Calculated properties

Cu2CrTe4 [I-42m] by r²SCAN + spin-orbit coupling → local orbital moment on Cu for spin quantisation along the c axis 0.004 μB, local orbital moment on Cr for spin quantisation along the c axis -0.012 μB, orbital moment μL of Cr for spins parallel to the a axis -0.030 μB
L12 NiPt3 [Pm-3m] by r2SCAN → mean Bader effective charge QB of Ni 0.55 e, mean Bader effective charge QB of Pt -0.18 e
ZrTe5 (zirconium pentatelluride) [Cm] by r²SCAN+rVV10 and r²SCAN → position of the strongest infrared absorption band 30 cm⁻¹, integrated IR intensity (strongest peak) 469 km/mol, combined IR intensity of all vibrational modes 1941 km/mol, max. polar LO freq. 223 cm⁻¹
melt-quenched amorphous 29.9Al2O3·49.4SiO2·20.8HfO2 by r²SCAN+rVV10 (remark: a learned potential made the glass; this method failed its lab check; its conductivities tend to be low) → Allen–Feldman κ at 100 K 0.391 W/(m K), Allen–Feldman κ at 150 K 0.570 W/(m K), Allen–Feldman κ at 200 K 0.704 W/(m K), Allen–Feldman κ at 250 K 0.803 W/(m K), Allen–Feldman κ at 400 K 0.978 W/(m K), Allen–Feldman κ at 500 K 1.04 W/(m K)